Calculated properties

| Compound | Theory | Stark shift of the band gap [meV] | Applied gate voltage [V] | Capacitance-equivalent thickness (CET) [nm] |
|---|---|---|---|---|
| Cl\|Si1Ge4Si1\|CCH at +2% strain with 24.5×10¹² holes per cm² | r²SCAN | -93 | -2.89 | 1.66 |